{"compound": "triclinic Rb₂CuCr₄O₁₄·2H₂O", "space_group": "P1̄, #2", "method": "r²SCAN", "net magnetization [μB/atom]": 0.04}
{"compound": "orthorhombic intermetallic CoPd₂", "space_group": "Cmcm, #63", "system": "udud magnetic order", "method": "OFR2", "net magnetization [μB/atom]": 0.00}
{"compound": "BaZr(BO3)2", "space_group": "R-3c", "method": "r²SCAN", "net magnetization [μB/atom]": 0.00}
{"compound": "UPb2", "space_group": "Cmmm", "method": "r²SCAN", "net magnetization [μB/atom]": 0.98}